1. AgSr3SbO6 (No. 167), at 300 K: DFT-r2SCAN cutoff frequency for 50% of the phonon heat transport 52 cm^-1, cutoff frequency for 90% of the phonon heat transport 195 cm^-1